| compound | space group | theory | atomic volume [A^3/atom] |
|---|---|---|---|
| Ac<sub>3</sub>MgIr | Pnma, No. 62 | r2SCAN+rVV10 | 38.1 |
| Y<sub>2</sub>O(CN<sub>2</sub>)<sub>2</sub> | C2/c, No. 15 | DFT-r2SCAN | 11.8 |
| ordered Cd<sub>0.5</sub>Zn<sub>0.5</sub>Se<sub>0.25</sub>Te<sub>0.75</sub> | Cm, No. 8 | AM05 | 30.5 |
| chalcopyrite MgSiAs<sub>2</sub> | - | WC | 23.7 |